## AuSn2Se4 (R-3m)
r2SCAN+rVV10 results
total spin moment per formula unit: 0.00 μB

## potassium lanthanum technetium oxide KLaTc$_{2}$O$_{6}$ (Fm$\bar{3}$m)
r²SCAN results
magnetic moment: 0.00 μB per formula unit

## intermetallic TiWAl$_{10}$ (P312)
HSE06 results
remark: doubtful; another spin order may be lower
magnetic moment: 1.27 μB per formula unit

## Pd5Ni2Cu3B2 (F-43m)
PBE results
remark: another spin order may be lower
net moment: 0.52 μB/formula unit

## yttrium vanadium sulfide YV$_{4}$S$_{8}$ (P6$_{3}$/mmc)
r²SCAN results
remark: the magnetic order is undecided
total magnetic moment: 0.00 μB per formula unit

## MgMo3S4 (P-1)
r²SCAN results
magnetic moment: 0.00 μB per formula unit

## DyFe2Al10 (Cmcm)
r²SCAN results
remark: 4f moments left out; the magnetic order is undecided
total magnetic moment: 0.00 μB per formula unit

## ScTaCo2Sb2 (I-42d)
PBE results
total spin moment: 0.00 μB per formula unit

## AlNaO$_{4}$Si (I$\bar{4}$)
r²SCAN results
magnetic moment: 0.00 μB/formula unit

## BrOTi (Pmmn)
optB86b-vdW results
magnetic moment: 0.00 μB per formula unit

## lithium iron platinum oxide Li$_{2}$Fe$_{3}$PtO$_{8}$ (R$\bar{3}$m)
r2SCAN+U results
total magnetic moment: 14.0 μB per formula unit

## intermetallic ZrMnRh$_{2}$ (Fm$\bar{3}$m)
r²SCAN results
magnetic moment: 4.86 μB per formula unit